compound, space group, functional, result
barium gold phosphide (BaAu2P4), Fddd, r²SCAN, volume of the unit cell (Z = 8) 1305 Å³
ThAs8O18, C2/c, r²SCAN, unit cell volume (108 atoms) 1657 Å³
TaNb5C6, R32, PBEsol, "unit-cell volume (hexagonal axes, 36 atoms) 464.6 Å³; volume per atom 12.91 Å³"
Y2Ga3Al3 intermetallic, Pmmm, r2SCAN+SOC, conventional cell volume 152.3 Å³; number of atoms in the cell 8
Pb2ZnSe2Te, Immm, PBEsol, unit-cell volume 315.1 Å³; number of formula units Z 2
lithium magnesium iodide (LiMgI3), R-3, r2SCAN+rVV10, unit cell volume (hexagonal axes) 936.3 Å³; number of atoms in the cell 30; volume per atom 31.21 Å³
scandium indium fluoride (ScInF6), Fm-3m, r2SCAN0, unit cell volume (Z = 4) 536.3 Å³
Tl2Cd3PoTe3, P21/m, r2SCAN+rVV10, unit-cell volume (Z = 2) 616.9 Å³
YMoN3, C2/c, HSE06, unit-cell volume (Z = 8) 600.0 Å³; volume per atom 15.00 Å³
V6Cu3Ag, Amm2, PBEsol, unit-cell volume 259.6 Å³; number of formula units Z 2
In2Al3As3P2, R3m, GFN1-xTB (tight binding), conventional cell volume (hexagonal axes) 697.3 Å³; number of formula units Z 3
GeBi2Se4, R3m, rev-vdW-DF2, "unit-cell volume (hexagonal axes, Z = 3) 572.6 Å³; volume per atom 27.27 Å³"
IrCo3, P-6m2, SCAN, unit cell volume (4 atoms) 46.33 Å³
titanium molybdenum antimonide (TiMo5Sb2), P-4m2, HSE06, cell volume V 129.6 Å³; number of atoms in the cell 8
Mo3Pt4Co intermetallic, Cmm2, HSE06, volume of the unit cell 233.5 Å³; number of atoms in the cell 16
BiCdO2Cl, P21/m, HSE06+D3, unit cell volume 182.2 Å³; number of formula units Z 2
Zn2Sn2SbP3, C2, r2SCAN+rVV10, unit-cell volume 389.0 Å³; number of atoms in the cell 16
Ce2Ta3O8Se2, Pnnm, r²SCAN, unit cell volume 905.4 Å³; number of formula units Z 4
YScCuNi intermetallic, F-43m, LDA, volume of the conventional unit cell (16 atoms) 270.4 Å³; volume per atom 16.90 Å³
Ca3Cd4 intermetallic, Immm, BEEF-vdW, unit cell volume 414.5 Å³; number of formula units Z 2; volume per atom 29.61 Å³
selenium, C2/m, LDA, volume of the conventional unit cell 128.3 Å³; number of atoms in the cell 6
B9C2N9, Cm, r²SCAN, volume of the conventional unit cell (Z = 6) 1117 Å³
AlB3P4, Imm2, GFN1-xTB (tight binding), conventional cell volume (16 atoms) 306.5 Å³
Ca3NbCAs2, P-6m2, r²SCAN, cell volume V (7 atoms) 160.9 Å³